First-principles data

| compound | space group | theory | result |
|---|---|---|---|
| CuNiSn2 | #164 | r2SCAN | volume of the unit cell 70.84 Å³; number of formula units Z 1; volume per atom 17.71 Å³ |
| PtNiGe2Si2 | R-3m | PBEsol | unit-cell volume (hexagonal axes) 281.0 Å³; number of formula units Z 3; volume per atom 15.61 Å³ |
| AlBPSb | #6 | r2SCAN | volume of the conventional unit cell (Z = 2) 154.6 Å³ |
| FeMnO6Sr2 | #160 | r2SCAN+U | unit cell volume (hexagonal axes, 60 atoms) 712.2 Å³ |